Computed values

Within DFT-r2SCAN, Zn5Cu2Sr5 (space group C2/m) is found to have a plasma frequency ωp of 3.38 eV, a vF,rms of 4.56 ×10⁵ m/s, a λ × ρ0 of 22.3 ×10⁻¹⁶ Ω m², a lowest free-carrier plasma energy of 2.93 eV, a largest principal plasma frequency of 3.97 eV and a figure of merit ρλ along the optimal transport axis of 16.4 ×10⁻¹⁶ Ω m².

Within DFT-r2SCAN, Al3Ni3Er5Ge4 (space group Pmmn) is found to have a plasma frequency ωp of 1.42 eV, a vF,rms of 2.67 ×10⁵ m/s, a λ × ρ0 of 69.2 ×10⁻¹⁶ Ω m², a lowest free-carrier plasma energy of 1.14 eV, a largest principal plasma frequency of 1.78 eV and a figure of merit ρλ along the optimal transport axis of 45.0 ×10⁻¹⁶ Ω m².

Al2Ga4La (space group Immm) was studied in DFT-r2SCAN, where its plasma frequency ωp equals 3.76 eV, its vF,rms equals 9.15 ×10⁵ m/s, its λ × ρ0 equals 32.9 ×10⁻¹⁶ Ω m², its lowest free-carrier plasma energy equals 1.91 eV, its largest principal plasma frequency equals 4.47 eV and its figure of merit ρλ along the optimal transport axis equals 23.9 ×10⁻¹⁶ Ω m².

Within DFT-r2SCAN, Pd2ZrY (space group P4/mmm) is found to have a plasma frequency ωp of 5.02 eV, a vF,rms of 4.60 ×10⁵ m/s, a λ × ρ0 of 9.67 ×10⁻¹⁶ Ω m², a lowest free-carrier plasma energy of 4.25 eV, a largest principal plasma frequency of 5.36 eV and a figure of merit ρλ along the optimal transport axis of 8.92 ×10⁻¹⁶ Ω m².

Within DFT-r2SCAN, GaNiTi (space group P-6m2) is found to have a plasma frequency ωp of 4.06 eV, a vF,rms of 4.28 ×10⁵ m/s, a λ × ρ0 of 13.5 ×10⁻¹⁶ Ω m², a lowest free-carrier plasma energy of 3.58 eV, a largest principal plasma frequency of 4.88 eV and a figure of merit ρλ along the optimal transport axis of 9.47 ×10⁻¹⁶ Ω m².

Within r2SCAN+rVV10, WMo3Te2S6 (space group P-6m2) is found to have a plasma frequency ωp of 0.53 eV, a vF,rms of 1.80 ×10⁵ m/s, a λ × ρ0 of 348 ×10⁻¹⁶ Ω m², a lowest free-carrier plasma energy of 0.00 eV, a largest principal plasma frequency of 0.65 eV and a figure of merit ρλ along the optimal transport axis of 232 ×10⁻¹⁶ Ω m².

Within DFT-r2SCAN, BeZrSi (space group P63/mmc) is found to have a plasma frequency ωp of 2.62 eV, a vF,rms of 5.49 ×10⁵ m/s, a λ × ρ0 of 42.4 ×10⁻¹⁶ Ω m², a lowest free-carrier plasma energy of 2.58 eV, a largest principal plasma frequency of 2.70 eV and a figure of merit ρλ along the optimal transport axis of 39.6 ×10⁻¹⁶ Ω m².

Within DFT-r2SCAN, Ir7Rh5 (space group C2/m) is found to have a plasma frequency ωp of 6.64 eV, a vF,rms of 4.79 ×10⁵ m/s, a λ × ρ0 of 5.74 ×10⁻¹⁶ Ω m², a lowest free-carrier plasma energy of 5.86 eV, a largest principal plasma frequency of 7.56 eV and a figure of merit ρλ along the optimal transport axis of 4.57 ×10⁻¹⁶ Ω m².

Within DFT-r2SCAN, InZrRu2 (space group Fm-3m) is found to have a plasma frequency ωp of 4.28 eV, a vF,rms of 3.48 ×10⁵ m/s and a λ × ρ0 of 10.1 ×10⁻¹⁶ Ω m².

Within r2SCAN+rVV10, Nb2TeSe8 (space group I422) is found to have a plasma frequency ωp of 1.00 eV, a vF,rms of 3.33 ×10⁵ m/s, a λ × ρ0 of 187 ×10⁻¹⁶ Ω m², a lowest free-carrier plasma energy of 0.38 eV, a largest principal plasma frequency of 1.64 eV and a figure of merit ρλ along the optimal transport axis of 71.6 ×10⁻¹⁶ Ω m².

Within DFT-r2SCAN, La2Mg3Ag2 (space group C2/m) is found to have a plasma frequency ωp of 3.28 eV, a vF,rms of 4.10 ×10⁵ m/s, a λ × ρ0 of 20.2 ×10⁻¹⁶ Ω m², a lowest free-carrier plasma energy of 2.42 eV, a largest principal plasma frequency of 4.16 eV and a figure of merit ρλ along the optimal transport axis of 13.8 ×10⁻¹⁶ Ω m².

PuMg2Ba3O9 (space group P-3m1) was studied in DFT-r2SCAN, where its plasma frequency ωp equals 1.07 eV, its vF,rms equals 2.11 ×10⁵ m/s, its λ × ρ0 equals 95.8 ×10⁻¹⁶ Ω m², its lowest free-carrier plasma energy equals 0.08 eV, its largest principal plasma frequency equals 1.31 eV and its figure of merit ρλ along the optimal transport axis equals 64.0 ×10⁻¹⁶ Ω m².

V3MnSe6 (space group R3) was studied in DFT-r2SCAN, where its plasma frequency ωp equals 0.39 eV, its vF,rms equals 1.22 ×10⁵ m/s, its λ × ρ0 equals 487 ×10⁻¹⁶ Ω m², its lowest free-carrier plasma energy equals 0.28 eV, its largest principal plasma frequency equals 0.44 eV and its figure of merit ρλ along the optimal transport axis equals 399 ×10⁻¹⁶ Ω m².

AlMnZnS4 (space group Imma) was studied in DFT-r2SCAN, where its plasma frequency ωp equals 1.77 eV, its vF,rms equals 3.07 ×10⁵ m/s, its λ × ρ0 equals 51.3 ×10⁻¹⁶ Ω m², its lowest free-carrier plasma energy equals 1.55 eV, its largest principal plasma frequency equals 1.88 eV and its figure of merit ρλ along the optimal transport axis equals 45.2 ×10⁻¹⁶ Ω m².

Within DFT-r2SCAN, IrSc3 (space group Pnma) is found to have a plasma frequency ωp of 1.77 eV, a vF,rms of 2.15 ×10⁵ m/s, a λ × ρ0 of 36.6 ×10⁻¹⁶ Ω m², a lowest free-carrier plasma energy of 1.65 eV, a largest principal plasma frequency of 1.91 eV and a figure of merit ρλ along the optimal transport axis of 31.7 ×10⁻¹⁶ Ω m².

AuPtPdB (space group R3m) was studied in DFT-r2SCAN, where its plasma frequency ωp equals 4.75 eV, its vF,rms equals 7.07 ×10⁵ m/s, its λ × ρ0 equals 16.8 ×10⁻¹⁶ Ω m², its lowest free-carrier plasma energy equals 4.09 eV, its largest principal plasma frequency equals 5.85 eV and its figure of merit ρλ along the optimal transport axis equals 12.7 ×10⁻¹⁶ Ω m².

Within DFT-r2SCAN, BiIn5 (space group R32) is found to have a plasma frequency ωp of 7.10 eV, a vF,rms of 10.8 ×10⁵ m/s, a λ × ρ0 of 11.1 ×10⁻¹⁶ Ω m², a lowest free-carrier plasma energy of 5.81 eV, a largest principal plasma frequency of 7.66 eV and a figure of merit ρλ along the optimal transport axis of 9.87 ×10⁻¹⁶ Ω m².

Within DFT-r2SCAN, Zn4Y3Si2 (space group C2/m) is found to have a plasma frequency ωp of 3.11 eV, a vF,rms of 4.29 ×10⁵ m/s, a λ × ρ0 of 23.5 ×10⁻¹⁶ Ω m², a lowest free-carrier plasma energy of 2.18 eV, a largest principal plasma frequency of 3.49 eV and a figure of merit ρλ along the optimal transport axis of 18.6 ×10⁻¹⁶ Ω m².

Within DFT-r2SCAN, TiFe6Ga6 (space group Immm) is found to have a plasma frequency ωp of 2.82 eV, a vF,rms of 3.18 ×10⁵ m/s, a λ × ρ0 of 22.1 ×10⁻¹⁶ Ω m², a lowest free-carrier plasma energy of 2.44 eV, a largest principal plasma frequency of 3.07 eV and a figure of merit ρλ along the optimal transport axis of 19.1 ×10⁻¹⁶ Ω m².

Fe4Al2C (space group I41/amd) was studied in DFT-r2SCAN, where its plasma frequency ωp equals 2.03 eV, its vF,rms equals 2.56 ×10⁵ m/s, its λ × ρ0 equals 33.8 ×10⁻¹⁶ Ω m², its lowest free-carrier plasma energy equals 0.96 eV, its largest principal plasma frequency equals 2.39 eV and its figure of merit ρλ along the optimal transport axis equals 25.0 ×10⁻¹⁶ Ω m².

InScSr (space group P63/mmc) was studied in DFT-r2SCAN, where its plasma frequency ωp equals 1.44 eV, its vF,rms equals 4.13 ×10⁵ m/s, its λ × ρ0 equals 101 ×10⁻¹⁶ Ω m², its lowest free-carrier plasma energy equals 1.41 eV, its largest principal plasma frequency equals 1.45 eV and its figure of merit ρλ along the optimal transport axis equals 92.1 ×10⁻¹⁶ Ω m².

Ru2Be3 (space group P4/mbm) was studied in DFT-r2SCAN, where its plasma frequency ωp equals 1.36 eV, its vF,rms equals 3.27 ×10⁵ m/s, its λ × ρ0 equals 118 ×10⁻¹⁶ Ω m², its lowest free-carrier plasma energy equals 1.09 eV, its largest principal plasma frequency equals 1.48 eV and its figure of merit ρλ along the optimal transport axis equals 101 ×10⁻¹⁶ Ω m².

gamma-CuTi-type AgZr was studied in DFT-r2SCAN, where its plasma frequency ωp equals 4.19 eV, its vF,rms equals 6.58 ×10⁵ m/s, its λ × ρ0 equals 20.0 ×10⁻¹⁶ Ω m², its lowest free-carrier plasma energy equals 3.62 eV, its largest principal plasma frequency equals 4.44 eV and its figure of merit ρλ along the optimal transport axis equals 17.9 ×10⁻¹⁶ Ω m².

La6RhSe5 (space group C2/m) was studied in r2SCAN+rVV10, where its plasma frequency ωp equals 1.85 eV, its vF,rms equals 2.36 ×10⁵ m/s, its λ × ρ0 equals 36.1 ×10⁻¹⁶ Ω m², its lowest free-carrier plasma energy equals 1.74 eV, its largest principal plasma frequency equals 1.92 eV and its figure of merit ρλ along the optimal transport axis equals 34.3 ×10⁻¹⁶ Ω m².

Ni4TiHf2As4 (space group Pm) was studied in DFT-r2SCAN, where its plasma frequency ωp equals 0.92 eV, its vF,rms equals 1.97 ×10⁵ m/s, its λ × ρ0 equals 124 ×10⁻¹⁶ Ω m², its lowest free-carrier plasma energy equals 0.60 eV, its largest principal plasma frequency equals 1.19 eV and its figure of merit ρλ along the optimal transport axis equals 76.1 ×10⁻¹⁶ Ω m².

CaAu6Bi2 (space group P3m1) was studied in DFT-r2SCAN, where its plasma frequency ωp equals 2.27 eV, its vF,rms equals 3.72 ×10⁵ m/s, its λ × ρ0 equals 38.4 ×10⁻¹⁶ Ω m², its lowest free-carrier plasma energy equals 1.75 eV, its largest principal plasma frequency equals 2.48 eV and its figure of merit ρλ along the optimal transport axis equals 32.8 ×10⁻¹⁶ Ω m².

AuAg8F6 (space group P-3) was studied in DFT-r2SCAN, where its plasma frequency ωp equals 2.72 eV, its vF,rms equals 6.22 ×10⁵ m/s, its λ × ρ0 equals 42.1 ×10⁻¹⁶ Ω m², its lowest free-carrier plasma energy equals 0.38 eV, its largest principal plasma frequency equals 3.31 eV and its figure of merit ρλ along the optimal transport axis equals 28.3 ×10⁻¹⁶ Ω m².

GaMnCrTa (space group F-43m) was studied in DFT-r2SCAN, where its plasma frequency ωp equals 0.56 eV, its vF,rms equals 2.91 ×10⁵ m/s, its λ × ρ0 equals 507 ×10⁻¹⁶ Ω m² and its spin polarization of the current equals -68 %.

Within DFT-r2SCAN, Ru2LaGe2 (space group I4/mmm) is found to have a plasma frequency ωp of 3.97 eV, a vF,rms of 5.49 ×10⁵ m/s, a λ × ρ0 of 17.8 ×10⁻¹⁶ Ω m², a lowest free-carrier plasma energy of 3.13 eV, a largest principal plasma frequency of 5.27 eV and a figure of merit ρλ along the optimal transport axis of 10.6 ×10⁻¹⁶ Ω m².

Within DFT-r2SCAN, MnPd15Sn4 (space group P4/mmm) is found to have a plasma frequency ωp of 2.48 eV, a vF,rms of 3.02 ×10⁵ m/s, a λ × ρ0 of 28.2 ×10⁻¹⁶ Ω m², a lowest free-carrier plasma energy of 1.90 eV, a largest principal plasma frequency of 2.73 eV and a figure of merit ρλ along the optimal transport axis of 23.5 ×10⁻¹⁶ Ω m².

Fe2LaSr2O7 (space group I4/mmm) was studied in r2SCAN+U, where its plasma frequency ωp equals 2.19 eV, its vF,rms equals 5.58 ×10⁵ m/s, its λ × ρ0 equals 57.9 ×10⁻¹⁶ Ω m², its lowest free-carrier plasma energy equals 0.35 eV, its largest principal plasma frequency equals 2.67 eV and its figure of merit ρλ along the optimal transport axis equals 39.0 ×10⁻¹⁶ Ω m².

BeNb2Ge (space group P21/m) was studied in DFT-r2SCAN, where its plasma frequency ωp equals 3.50 eV, its vF,rms equals 5.54 ×10⁵ m/s, its λ × ρ0 equals 23.0 ×10⁻¹⁶ Ω m², its lowest free-carrier plasma energy equals 3.10 eV, its largest principal plasma frequency equals 3.77 eV and its figure of merit ρλ along the optimal transport axis equals 21.3 ×10⁻¹⁶ Ω m².